Simulation summary

When ordered K0.5Li0.5ClO4 (space group P-3, No. 147) (compare: mixture) is calculated with PBE, the bandgap (GGA-PBE) is 5.73 eV.